{"formula": "Li2O", "sg": "Pnma", "case": "under uniaxial strain of -1.5% in the [001] direction", "xc": "HSE06+BSE", "binding energy of the first direct exciton [eV]": 0.973, "lowest bright exciton energy [eV]": 6.710, "refractive index at λ = 589 nm from the Bethe–Salpeter equation": 1.803, "measured": "unstrained Li2O (Fm-3m): refractive index = 1.644 (at 589.3 nm, 293 K)"}